Crystal, Symmetry, Functional, Remark, Result, lab value
Cl4O2Ru2Sn, No. 12, HSE06 hybrid DFT, -, calculated band gap 0.99 eV, -
Ga3AlSe4, P3m1, rev-vdW-DF2, -, net magnetic moment 0.00 μB per atom, -
HfK2O4Sr, No. 13, DD-r2SCANH with spin-orbit coupling, -, calculated band gap 6.92 eV, -
BaPtSb, No. 194, r2SCAN+rVV10, -, width of the clear window above the lowest plasmon 0.00 eV; width of the hyperbolic range of photon energy 0.45 eV; chroma C* 11; lightness L* 74; redness a* -1; yellowness b* 11, -
DyLiO6Ti2, No. 146, r2SCAN meta-GGA, without LO-TO splitting, highest zone-center phonon frequency 819 cm⁻¹, -
La7Lu, No. 187, "PBEsol, quasi-harmonic to first order", -, mean linear thermal expansion from 300 to 1000 K by PBEsol 8.2 10⁻⁶/K; mean linear thermal expansion at 300 K by PBEsol 7.3 10⁻⁶/K; mean Grüneisen parameter at 300 K by PBEsol 0.49; thermal pressure coefficient at 300 K by PBEsol 0.63 MPa/K, -
OsSi2, No. 12, r2SCAN meta-GGA, -, calculated band gap 0.00 eV, "OsSi2 (β-FeSi2 type, orthorhombic, Cmce): band gap 1.4 eV (300 K, indirect)"
AlIn2N4Sc, No. 160, PET-OMat-S+D3(BJ) (machine-learned potential), -, bulk modulus 194 GPa, -